DFT results

LiAm2O3 (space group Immm) by HSE -> theoretical gap of one spin 4.54 eV
Cu3Mn4S8 (space group No. 8) by HSE -> theoretical gap of one spin 2.21 eV